Calculated properties

Task: estimate the r2SCAN shifted to the HSE06 gap result for BiRhTeO6 in P-31c, no. 163.
Answer: static refractive index n(0) 2.31, electronic dielectric constant 5.35, refractive index n (λ = 589 nm) 2.43, long-wavelength birefringence 0.111, birefringence value (Δn) at λ = 589 nm 0.133 and lowest photon energy with direct absorption coefficient α_dir ≥ 1 μm⁻¹ 2.74 eV